Computed values

Ba3SrBiO6 (R-3)
functional: r²SCAN
energy above hull (E_hull): 7 meV/atom
cohesive energy of the solid: 4.94 eV per atom
ρ: 6.56 g/cm³
DFT+SOC formation energy: -2.421 eV per atom

F6 H1 Hg1 K1 (#2)
functional: r²SCAN
energy above hull (E_hull): 0.0 meV/atom
cohesive energy of the solid: 2.68 eV per atom
ρ: 4.56 g/cm³
DFT+SOC formation energy: -1.707 eV per atom

F6 In1 Na1 Si1 (#149)
functional: r²SCAN
energy above hull (E_hull): 35 meV/atom
cohesive energy of the solid: 4.51 eV per atom
ρ: 3.20 g/cm³

C8H2CdCl2O4 (#14)
functional: r2SCAN+rVV10
energy above hull (E_hull): 270 meV/atom
cohesive energy of the solid: 5.34 eV per atom
ρ: 2.67 g/cm³

rubidium dysprosium erbium oxide (Rb3Dy2ErO6) (#12)
functional: r²SCAN
remark: 4f levels left out
energy above hull (E_hull): 2 meV/atom
ρ: 6.92 g/cm³

cesium bismuth fluoride (Cs3Bi2F9) (#150)
functional: r²SCAN
energy above hull (E_hull): 37 meV/atom
cohesive energy of the solid: 3.80 eV per atom
ρ: 4.67 g/cm³
DFT+SOC formation energy: -2.681 eV per atom

rubidium europium chloride (Rb2EuCl5) (#62)
functional: r2SCAN+rVV10
energy above hull (E_hull): 0.0 meV/atom
cohesive energy of the solid: 3.73 eV per atom
ρ: 3.62 g/cm³

LaTiSbO6 (P-31c)
functional: r²SCAN
energy above hull (E_hull): 8 meV/atom
cohesive energy of the solid: 5.98 eV per atom
ρ: 5.48 g/cm³
DFT+SOC formation energy: -2.838 eV per atom

palladium gallium chromium oxide (PdGaCrO6) (#102)
functional: r²SCAN
energy above hull (E_hull): 70 meV/atom
cohesive energy of the solid: 4.46 eV per atom
ρ: 6.03 g/cm³

thallium lead molybdenum oxide (Tl2PbMo2O8) (#166)
functional: r²SCAN
energy above hull (E_hull): 25 meV/atom
cohesive energy of the solid: 4.94 eV per atom
ρ: 6.81 g/cm³
DFT+SOC formation energy: -1.730 eV per atom

barium hafnium titanium sulfide (Ba2HfTiS6) (#225)
functional: r²SCAN
energy above hull (E_hull): 45 meV/atom
cohesive energy of the solid: 5.28 eV per atom
ρ: 4.88 g/cm³
DFT+SOC formation energy: -2.000 eV per atom

BaCmAgPo3 (Cmcm)
functional: r2SCAN+rVV10
energy above hull (E_hull): 0.0 meV/atom
cohesive energy of the solid: 3.99 eV per atom
ρ: 8.90 g/cm³
total moment μ_tot: 0.00 μB per formula unit
DFT+SOC formation energy: -1.078 eV per atom